formula	space group	theory	result	experiment
IrRu2	C2/m	r²SCAN	energy above hull (E_hull) 5 meV per atom; crystal binding energy relative to isolated atoms 6.62 eV atom⁻¹; density of states at the Fermi level 0.77 per eV per atom; γ_bare 5.49 mJ/(mol K²); density 15.91 g/cc; heat of formation with spin-orbit effects included -0.056 eV atom⁻¹	-
Al4Au4Ca3	Immm	r²SCAN	energy above hull (E_hull) 0.0 meV per atom; crystal binding energy relative to isolated atoms 3.86 eV atom⁻¹; density of states at the Fermi level 0.42 per eV per atom; γ_bare 10.8 mJ/(mol K²); density 7.48 g/cc; heat of formation with spin-orbit effects included -0.762 eV atom⁻¹	-
V3RhS8	C2	r2SCAN+rVV10	energy above hull (E_hull) 44 meV per atom; crystal binding energy relative to isolated atoms 4.68 eV atom⁻¹; density of states at the Fermi level 0.02 per eV per atom; γ_bare 0.7 mJ/(mol K²); density 3.87 g/cc	-
Sr3Zn2Al3	Cmcm	r²SCAN	energy above hull (E_hull) 24 meV per atom; crystal binding energy relative to isolated atoms 2.65 eV atom⁻¹; density of states at the Fermi level 0.56 per eV per atom; γ_bare 10.56 mJ/(mol K²); density 3.67 g/cc	-
Ru3VTi4	Pmmm	r²SCAN	energy above hull (E_hull) 0.0 meV per atom; crystal binding energy relative to isolated atoms 5.94 eV atom⁻¹; density of states at the Fermi level 0.46 per eV per atom; γ_bare 8.64 mJ/(mol K²); density 7.70 g/cc	-
In2Cu2SeS3	C2	r²SCAN	isochoric heat capacity CV at T = 50 K 66.4 J/(mol K); isochoric heat capacity CV at T = 100 K 121.6 J/(mol K); isochoric heat capacity CV at T = 200 K 170.4 J/(mol K); isochoric heat capacity CV at T = 298 K 184.8 J/(mol K); isochoric heat capacity CV at T = 600 K 196.0 J/(mol K); isochoric heat capacity CV at T = 1000 K 198.4 J/(mol K)	-
Al2Ru2Ca2B	I4/mmm	r2SCAN+rVV10, harmonic, at constant volume	isochoric heat capacity at 298 K from r2SCAN harmonic lattice dynamics 151.2 J/(mol K)	-
CuYBN	P4/nmm	r²SCAN	energy above hull (E_hull) 68 meV per atom; crystal binding energy relative to isolated atoms 5.77 eV atom⁻¹; density of states at the Fermi level 0.29 per eV per atom; γ_bare 2.72 mJ/(mol K²); density 6.25 g/cc	-
Au4CuCa2Si3	P-4m2	r²SCAN	energy above hull (E_hull) 41 meV per atom; crystal binding energy relative to isolated atoms 4.06 eV atom⁻¹; density of states at the Fermi level 0.30 per eV per atom; γ_bare 7.0 mJ/(mol K²); density 8.94 g/cc; heat of formation with spin-orbit effects included -0.509 eV atom⁻¹	-
Pt3Ta	Pmmn	r²SCAN	isochoric heat capacity CV at T = 50 K 41.2 J/(mol K); isochoric heat capacity CV at T = 100 K 76.8 J/(mol K); isochoric heat capacity CV at T = 200 K 93.2 J/(mol K); isochoric heat capacity CV at T = 298 K 96.8 J/(mol K); isochoric heat capacity CV at T = 600 K 99.2 J/(mol K); isochoric heat capacity CV at T = 1000 K 99.6 J/(mol K)	-
TaGaBaO5	C2/c	r²SCAN	isochoric heat capacity CV at T = 50 K 29.6 J/(mol K); isochoric heat capacity CV at T = 100 K 70.4 J/(mol K); isochoric heat capacity CV at T = 200 K 126.4 J/(mol K); isochoric heat capacity CV at T = 298 K 155.2 J/(mol K); isochoric heat capacity CV at T = 600 K 185.6 J/(mol K); isochoric heat capacity CV at T = 1000 K 194.4 J/(mol K)	-
SnCo2La6	Immm	r²SCAN	energy above hull (E_hull) 54 meV per atom; crystal binding energy relative to isolated atoms 4.27 eV atom⁻¹; density of states at the Fermi level 0.50 per eV per atom; γ_bare 10.62 mJ/(mol K²); density 6.75 g/cc; heat of formation with spin-orbit effects included -0.242 eV atom⁻¹	-
CuPd6Ti5	Immm	r²SCAN	energy above hull (E_hull) 45 meV per atom; crystal binding energy relative to isolated atoms 4.84 eV atom⁻¹; density of states at the Fermi level 0.74 per eV per atom; γ_bare 20.9 mJ/(mol K²); density 8.68 g/cc	-
In5Cu3Ca2	Cmc2_1	r²SCAN	energy above hull (E_hull) 60 meV per atom; crystal binding energy relative to isolated atoms 3.09 eV atom⁻¹; density of states at the Fermi level 0.38 per eV per atom; γ_bare 8.9 mJ/(mol K²); density 6.62 g/cc	-
Sc3InO	Pm-3m	PBEsol	lowest ω_opt(Γ) (< 0 if imaginary) 152.4 cm⁻¹; direction-averaged CLTE at room temperature 10.88 ppm/°C; Gruneisen gamma at room temperature 1.596; Cp at room temperature 114.90 J/(mol K); S(298.15 K) 135.90 J/(mol K)	-
V3CsBr12	R3c	r2SCAN+U+rVV10	energy above hull (E_hull) 136 meV per atom; density of states at the Fermi level 0.69 per eV per atom; γ_bare 26.1 mJ/(mol K²); density 2.92 g/cc	-
USr2Rb3O6	C2/m	r2SCAN+U	phonon entropy at 50 K 42 J/(mol K); phonon entropy at 100 K 121 J/(mol K); phonon entropy at 200 K 257 J/(mol K); phonon entropy at 298 K 358 J/(mol K); phonon entropy at 600 K 553 J/(mol K); phonon entropy at 1000 K 702 J/(mol K)	-
La2AgSi2	P4/mbm	r²SCAN	energy above hull (E_hull) 79 meV per atom; crystal binding energy relative to isolated atoms 4.63 eV atom⁻¹; density of states at the Fermi level 0.60 per eV per atom; γ_bare 7.10 mJ/(mol K²); density 5.97 g/cc	-
RhTi2	I4/mmm	r²SCAN	λe-ph 0.16; share of the total EPC constant due to the three lowest-frequency phonon branches 34 %; critical temperature for superconductivity 0.00 K; anisotropic superconducting transition temperature 0.00 K; phonon-enhanced Sommerfeld coefficient 3.3 mJ/(K² mol of formula units); density of states at the Fermi level for both spins 0.40 per eV per atom	RhTi2 (phase not stated): Sommerfeld coefficient = 4.74 mJ/(mol K²) (low-temperature specific heat)
w-AlN	-	PBEsol	direction-averaged CLTE at room temperature 2.986 ppm/°C; Gruneisen gamma at room temperature 0.747; Cp at room temperature 30.58 J/(mol K); S(298.15 K) 20.86 J/(mol K)	linear thermal expansion coefficient = 4.4 10⁻⁶/K (wurtzite, ceramic, 298 to 673 K), heat capacity = 30.6 J/(mol K) (ceramic), standard entropy = 20.2 J/(mol K) (single crystal, 298 K)
SrSi6N8	Imm2	r2SCAN, harmonic, at constant volume	isochoric heat capacity at 298 K from r2SCAN harmonic lattice dynamics 216 J/(mol K)	-
PdLa5Te2	Pbam	r2SCAN+rVV10	energy above hull (E_hull) 56 meV per atom; crystal binding energy relative to isolated atoms 4.91 eV atom⁻¹; density of states at the Fermi level 1.20 per eV per atom; γ_bare 22.64 mJ/(mol K²); density 7.05 g/cc; heat of formation with spin-orbit effects included -1.078 eV atom⁻¹	-
Y3Cu5	Cmcm	r²SCAN	energy above hull (E_hull) 6 meV per atom; crystal binding energy relative to isolated atoms 4.22 eV atom⁻¹; density of states at the Fermi level 0.62 per eV per atom; γ_bare 11.76 mJ/(mol K²); density 6.47 g/cc	-
Cs10Si4Te3	R3m	r2SCAN+rVV10, harmonic	upper edge divided by lower edge of the lowest-frequency gap in the r2SCAN phonon spectrum (set to 1 without a gap) 1.26; ZPVE (r²SCAN) 18.2 meV per atom; r²SCAN-calculated S_vib at 298 K 908 J/(mol K)	-